Simulation summary

- Fe$_3$Sn$_2$ (R$\bar{3}$m): PBEsol+DMFT Sommerfeld coefficient γ 120.45 mJ/(mol K²)
- VSiC2 (Pmn21): PBEsol+DMFT Sommerfeld coefficient γ 8.668 mJ/(mol K²)
- titanium(III) oxyfluoride (TiOF) (P4$_1$2$_1$2): PBEsol+DMFT Sommerfeld coefficient γ 60.18 mJ/(mol K²)
- Mo$_2$Nb$_2$SeTe$_7$ (P3m1): PBEsol+DMFT Sommerfeld coefficient γ 22.62 mJ/(mol K²)
- (110)-oriented AsCoMg surface (Pnma), 6.7 Å slab: PBEsol+DMFT Sommerfeld coefficient γ 13.398 mJ/(mol K²)
- Ba$_2$CoGa$_4$Ni (P$\bar{1}$): PBEsol+DMFT Sommerfeld coefficient γ 17.736 mJ/(mol K²)
- Co$_3$Fe$_2$Mn$_4$ (C2/m): PBEsol+DMFT Sommerfeld coefficient γ 57.357 mJ/(mol K²)
- Heusler Fe$_2$GaTi, (001) plane strained biaxially by +1.5%: PBEsol+DMFT Sommerfeld coefficient γ 25.392 mJ/(mol K²)
- HfTiVSi6 (Cm): PBEsol+DMFT Sommerfeld coefficient γ 10.071 mJ/(mol K²)
- B$_8$Ti$_3$Y (P6/mmm): PBEsol+DMFT Sommerfeld coefficient γ 5.29 mJ/(mol K²)
- B$_3$Cr$_2$ (Cmcm): PBEsol+DMFT Sommerfeld coefficient γ 10.560 mJ/(mol K²)
- Nb$_{10}$PbSn (C2/m), uniaxial [100] strain of -0.75%: PBEsol+DMFT Sommerfeld coefficient γ 28.84 mJ/(mol K²)
- As$_4$Nb$_3$Te$_4$V (C2), under 8 GPa pressure: PBEsol+DMFT Sommerfeld coefficient γ 63.10 mJ/(mol K²)
- Hf2TiN (Cmmm): PBEsol+DMFT Sommerfeld coefficient γ 6.592 mJ/(mol K²)
- chromium(III) nitride (CrN) (Pnma): PBEsol+DMFT Sommerfeld coefficient γ 4.100 mJ/(mol K²)
- CVZr (C2/m): PBEsol+DMFT Sommerfeld coefficient γ 6.315 mJ/(mol K²)
- HfN$_4$NbZr$_2$ (Pmmm): PBEsol+DMFT Sommerfeld coefficient γ 6.464 mJ/(mol K²)
- Pd2NiGa (P4/mmm): PBEsol+DMFT (remark: doubtful: differences from other cells or methods may come from unequal k-meshes, smearings or other settings) Sommerfeld coefficient γ 44.04 mJ/(mol K²)
- FeGa$_3$IrTi$_3$ (P$\bar{6}$): PBEsol+DMFT Sommerfeld coefficient γ 14.608 mJ/(mol K²)
- Li$_5$Ni (P$\bar{6}$2m), with the lattice vectors of Li$_5$Pd: PBEsol+DMFT Sommerfeld coefficient γ 6.606 mJ/(mol K²)
- (110)-oriented GaMn$_2$W surface (Fm$\bar{3}$m), 6.2 Å slab: PBEsol+DMFT Sommerfeld coefficient γ 55.84 mJ/(mol K²)
- PtRh (R$\bar{3}$m): PBEsol+DMFT Sommerfeld coefficient γ 9.086 mJ/(mol K²)
- CuSe$_2$Sr (Cmcm), (001) plane strained biaxially by -2.4%: PBEsol+DMFT Sommerfeld coefficient γ 1.128 mJ/(mol K²)
- AlNi$_5$Re (P4/mmm): PBEsol+DMFT Sommerfeld coefficient γ 22.736 mJ/(mol K²)
- CoCr$_2$ (Fd$\bar{3}$m): PBEsol+DMFT Sommerfeld coefficient γ 9.714 mJ/(mol K²)
- AgAl$_4$Mn$_3$ (Pmmm): PBEsol+DMFT Sommerfeld coefficient γ 106.00 mJ/(mol K²)
- MoO$_8$Tl$_2$W (Pmmm): PBEsol+DMFT Sommerfeld coefficient γ 12.16 mJ/(mol K²)
- CrSn4 (Im-3m), on the lattice of CrAl4: PBEsol+DMFT Sommerfeld coefficient γ 30.445 mJ/(mol K²)
- MoS$_4$Se$_2$Ta$_2$ (P$\bar{6}$m2), ε$_{biax}$ = +3% in the (0001) plane, all other strains zero: PBEsol+DMFT Sommerfeld coefficient γ 13.032 mJ/(mol K²)
- AlCoFe$_2$Sc$_2$ (C2/m): PBEsol+DMFT Sommerfeld coefficient γ 74.64 mJ/(mol K²)
- HfCoNiSi3 (R3m), +1.5% biaxial strain in the (0001) plane: PBEsol+DMFT Sommerfeld coefficient γ 5.196 mJ/(mol K²)
- Cr3Ni5 (Cmmm): PBEsol+DMFT Sommerfeld coefficient γ 67.096 mJ/(mol K²)